Calculated properties

crystal  symmetry  method  result
AuPd$_{6}$Hf  P4/mmm, no. 123  r2SCAN meta-GGA  calculated E$_{g}$ (with SOC) 0.00 eV
KFeSe$_{2}$O$_{8}$  R-3, no. 148  r2SCAN+U  E$_{f}$ -1.23 eV per atom